According to hybrid DFT (HSE06), Ga on Ti's site in amorphous TiO2 (mean over sites) (remark: this method failed its lab check; a learned potential made the glass; the carrier often lies away from the defect) has a (−1/−3) transition level above the valence band of 3.67 eV and a (−1/−3) transition level below the conduction band of 0.57 eV.
According to r2SCAN+rVV10 shifted to the HSE06 gap, C30H22Cl4CuN8O4 (space group P-1) has a static index of refraction (electronic only) of 1.90, a clamped-ion dielectric permittivity ε(∞) of 3.61, an optical constant n at 589 nm of 2.01, a Δn (long-wavelength limit) of 0.584, an optical birefringence at 589 nm of 0.746 and a direct-transition absorption onset at α = 1 × 10⁴ cm⁻¹ of 3.04 eV.